Q: What does DFT (PBEsol) give for VNbO4 (space group Cmmm)?
A: The volume of the conventional unit cell (Z = 2) is 129.2 Å³.

Task: estimate the DFT (PBEsol) result for CaCo2Sb2 (space group I4/mmm).
Answer: volume of the unit cell 193.9 Å³ and number of formula units Z 2

Q: What does r2SCAN meta-GGA give for Mg2CoCr3S8 (space group R-3m, #166)?
A: The cell volume V (hexagonal axes, Z = 3) is 768.2 Å³.

Task: estimate the r2SCAN+rVV10 result for GeSSe (space group P3m1, #156).
Answer: unit-cell volume 64.14 Å³ and number of formula units Z 1

Q: What does rev-vdW-DF2 give for KBa3F6 (space group R-3m, #166)?
A: The unit-cell volume (hexagonal axes, Z = 3) is 710.4 Å³ and the volume per atom is 23.68 Å³.

Q: What does rev-vdW-DF2 give for zirconium silicon telluride (space group P4/nmm, #129)?
A: The cell volume is 131.1 Å³, the number of formula units Z is 2 and the volume per atom is 21.84 Å³.

Q: What does DFT (PBEsol) give for Cs2TeBr4I2 (space group I4/mmm, #139)?
A: The unit cell volume is 692.6 Å³ and the number of atoms in the cell is 18.

Task: estimate the r2SCAN+rVV10 result for Ba5As9 (space group Fdd2, #43).
Answer: unit cell volume 3387 Å³, number of formula units Z 8 and volume per atom 30.24 Å³

Task: estimate the DFT (PBEsol) result for MnCoPtNi (space group P-1, #2).
Answer: cell volume V 47.50 Å³ and number of atoms in the cell 4

Task: estimate the r2SCAN meta-GGA result for BeMg3Se2Te2 (space group Pmm2).
Answer: volume of the unit cell 216.8 Å³ and number of formula units Z 1

Q: What does HSEsol give for elpasolite cesium sodium lanthanum bromide?
A: The unit-cell volume is 1520 Å³, the number of formula units Z is 4 and the volume per atom is 37.99 Å³.

Q: What does PBE+D3 give for PbCu2O2 (space group C2/c, #15)?
A: The unit-cell volume is 296.8 Å³ and the number of formula units Z is 4.

Q: What does PET-MAD-S 1.6 (machine-learned potential) give for Ag3Cu (space group I4/mmm, #139)?
A: The volume of the unit cell is 127.7 Å³ and the number of atoms in the cell is 8.

Q: What does PET-OMat-S (machine-learned potential) give for hafnium disilicide (space group P6_422, #181)?
A: The unit cell volume (Z = 3) is 146.7 Å³ and the volume per atom is 16.30 Å³.

Q: What does BEEF-vdW give for Zr6SiSb2 (space group P-62m, #189)?
A: The cell volume V is 196.4 Å³ and the number of atoms in the cell is 9.

Task: estimate the rev-vdW-DF2 result for montroydite (mercuric oxide).
Answer: unit cell volume 135.7 Å³, number of formula units Z 4 and volume per atom 16.96 Å³

Task: estimate the r2SCAN meta-GGA result for InAl6N7 (space group R3m, #160).
Answer: unit cell volume (hexagonal axes) 466.7 Å³ and number of formula units Z 3

Q: What does DFT (PBEsol) give for LiPt2Zn (space group P4/mmm, #123)?
A: The unit cell volume is 52.36 Å³, the number of atoms in the cell is 4 and the volume per atom is 13.09 Å³.

Task: estimate the DFT (PBEsol) result for Hf2Zr2C3Bi2 (space group P-3m1, #164).
Answer: cell volume (Z = 1) 158.8 Å³

Q: What does r2SCAN meta-GGA give for Er7P2Se6 (space group Fm-3m)?
A: The volume of the conventional unit cell is 1435 Å³, the number of formula units Z is 4 and the volume per atom is 23.92 Å³.

Task: estimate the DFT (PBE) result for Ti6BiSb (space group P-6m2, #187).
Answer: cell volume 146.0 Å³ and number of atoms in the cell 8

Q: What does r2SCAN meta-GGA give for NaH2N (space group Pmmn, #59)?
A: The unit-cell volume is 75.36 Å³ and the number of formula units Z is 2.

Q: What does HISS give for rhodium aluminide (space group P2_13, #198)?
A: The volume of the conventional unit cell (Z = 4) is 107.9 Å³.

Task: estimate the optPBE-vdW result for HfWNb2C4 (space group Pmmm, #47).
Answer: unit-cell volume 91.48 Å³ and number of atoms in the cell 8

Task: estimate the r2SCAN meta-GGA result for La4Zn2O (space group Fd-3m, #227).
Answer: volume of the conventional unit cell 2822 Å³ and number of formula units Z 16

Q: What does MACE-MPA-0 (machine-learned potential) give for GaAlSe3 (space group Cc, #9)?
A: The volume of the unit cell is 518.0 Å³, the number of formula units Z is 4 and the volume per atom is 25.90 Å³.

Task: estimate the AM05 result for Ti2Ru3PtAl2 (space group I-4m2).
Answer: conventional cell volume (16 atoms) 220.0 Å³

Q: What does HSE06 hybrid DFT give for ordered PbSe0.5Te0.5 (space group R-3m, #166)?
A: The unit cell volume (hexagonal axes, 12 atoms) is 382.1 Å³.

Q: What does r2SCAN+U give for Bi2FeAlO6 (space group R3, #146)?
A: The volume of the unit cell (hexagonal axes, 30 atoms) is 356.4 Å³ and the volume per atom is 11.88 Å³.

Task: estimate the PET-OMAD-S (machine-learned potential) result for Zr2SiC (space group P6_3/mmc, #194).
Answer: cell volume V (8 atoms) 126.3 Å³

Task: estimate the r2SCAN meta-GGA result for Na4CeNp3S8 (space group R-3m, #166).
Answer: unit-cell volume (hexagonal axes, 48 atoms) 1165 Å³ and volume per atom 24.28 Å³

Task: estimate the DFT (PBEsol) result for Sr2ZrTiO6 (space group P4/mcc, #124).
Answer: unit cell volume 255.9 Å³, number of formula units Z 2 and volume per atom 12.79 Å³